1. Ag₂CuPdBr₆ (P1, #1): r2SCAN+rVV10 total magnetic moment per atom 0.0 μ_B/atom
2. NaAg₂ThCl₈ (P2/m, #10): r2SCAN+rVV10 total magnetic moment per atom 0.0 μ_B/atom
3. Pd2HfIn (Fm-3m): PBE+D3 total magnetic moment per atom 0.0 μ_B/atom
4. CuAl2Si2O7F2 (Pnma): r2SCAN+U total magnetic moment per atom 0.0 μ_B/atom
5. LiLa₂FeO₆ (R3̄, #148): PBEsol+U (remark: not the ground state) total magnetic moment per atom 0.3 μ_B/atom
6. monoclinic NbTe2 (C2/m): r2SCAN+rVV10 total magnetic moment per atom 0.0 μ_B/atom
7. Rb₂PaNpO₆ (P4/mmm, #123): r2SCAN total magnetic moment per atom 0.0 μ_B/atom
8. Cs₄Cu₃F₁₀ (C2/m, #12): r2SCAN+U total magnetic moment per atom 0.0 μ_B/atom